Computed values

We ran r2SCAN+U shifted to the HSE06 gap on Fe5Ti3O12 in P1, No. 1 and found that its refractive index n (λ → ∞) is 2.39, its high-frequency dielectric constant is 5.73, its refractive index at 589 nm is 2.61, its static electronic birefringence is 0.137, its birefringence (λ = 589 nm) is 0.162 and its direct-transition absorption onset at α = 1 × 10⁴ cm⁻¹ is 1.69 eV. When CaAl2Te4 in I422 is calculated with r2SCAN+rVV10 shifted to the HSE06 gap, the refractive index n (λ → ∞) is 2.71, the high-frequency dielectric constant is 7.36, the refractive index at 589 nm is 2.97, the static electronic birefringence is 0.212, the birefringence (λ = 589 nm) is 0.279 and the direct-transition absorption onset at α = 1 × 10⁴ cm⁻¹ is 2.95 eV. We ran r2SCAN+rVV10 shifted to the HSE06 gap on RbGe3P3 in Pmc21, No. 26 and found that its refractive index n (λ → ∞) is 2.83, its high-frequency dielectric constant is 8.03, its refractive index at 589 nm is 3.21, its static electronic birefringence is 0.250, its birefringence (λ = 589 nm) is 0.333 and its direct-transition absorption onset at α = 1 × 10⁴ cm⁻¹ is 2.28 eV. We ran r2SCAN shifted to the HSE06 gap with spin–orbit coupling on Sr2CuO2I in R-3m, No. 166 and found that its refractive index n (λ → ∞) is 1.90, its high-frequency dielectric constant is 3.61, its refractive index at 589 nm is 1.95, its static electronic birefringence is 0.029, its birefringence (λ = 589 nm) is 0.042 and its constringence is 23. When Ba3MgU2O9 in P-3m1 is calculated with r2SCAN+U shifted to the HSE06 gap, the refractive index n (λ → ∞) is 2.01, the high-frequency dielectric constant is 4.04, the refractive index at 589 nm is 2.05, the static electronic birefringence is 0.015, the birefringence (λ = 589 nm) is 0.018 and the constringence is 35. We ran r2SCAN shifted to the HSE06 gap on AuSbOS in P21, No. 4 and found that its refractive index n (λ → ∞) is 2.44, its high-frequency dielectric constant is 5.94, its refractive index at 589 nm is 2.62, its static electronic birefringence is 0.140, its birefringence (λ = 589 nm) is 0.187 and its constringence is 8.8. When Rb4MgU3O12 in Im-3m, No. 229 is calculated with r2SCAN shifted to the HSE06 gap, the refractive index n (λ → ∞) is 2.02, the high-frequency dielectric constant is 4.06, the refractive index at 589 nm is 2.08, the constringence is 22, the direct-transition absorption onset at α = 1 × 10⁴ cm⁻¹ is 4.20 eV and the calculated absorption onset relative to the band gap is 0.23 eV. We ran r2SCAN+U shifted to the HSE06 gap on LiNiPdO4 in Imma, No. 74 and found that its refractive index n (λ → ∞) is 2.50, its high-frequency dielectric constant is 6.25, its refractive index at 589 nm is 2.72, its static electronic birefringence is 0.226, its birefringence (λ = 589 nm) is 0.233 and its direct-transition absorption onset at α = 1 × 10⁴ cm⁻¹ is 2.45 eV. We ran r2SCAN+rVV10 shifted to the HSE06 gap on Na3NpCl6 in R-3, No. 148 and found that its refractive index n (λ → ∞) is 1.62, its high-frequency dielectric constant is 2.62, its refractive index at 589 nm is 1.64, its static electronic birefringence is 0.044, its birefringence (λ = 589 nm) is 0.050 and its constringence is 44. When SrLu2Se4 in Pnma, No. 62 is calculated with r2SCAN+rVV10 shifted to the HSE06 gap, the refractive index n (λ → ∞) is 2.51, the high-frequency dielectric constant is 6.28, the refractive index at 589 nm is 2.67, the static electronic birefringence is 0.052, the birefringence (λ = 589 nm) is 0.073 and the direct-transition absorption onset at α = 1 × 10⁴ cm⁻¹ is 3.06 eV. We ran r2SCAN+U shifted to the HSE06 gap on CdSnVF6 in P-31c and found that its refractive index n (λ → ∞) is 1.70, its high-frequency dielectric constant is 2.88, its refractive index at 589 nm is 1.75, its static electronic birefringence is 0.018, its birefringence (λ = 589 nm) is 0.027 and its direct-transition absorption onset at α = 1 × 10⁴ cm⁻¹ is 2.55 eV. We ran r2SCAN shifted to the HSE06 gap on RbRhAs2O7 in P-1, No. 2 and found that its refractive index n (λ → ∞) is 1.89, its high-frequency dielectric constant is 3.59, its refractive index at 589 nm is 1.95, its static electronic birefringence is 0.057, its birefringence (λ = 589 nm) is 0.065 and its constringence is 21.